DFT results

BiMg2ScO6 [R3] by GW (G₀W₀@r2SCAN) => calculated E_g 4.03 eV
RuOs2Al2Ge3 [P-4n2, No. 118] by HSE06 => calculated E_g 1.08 eV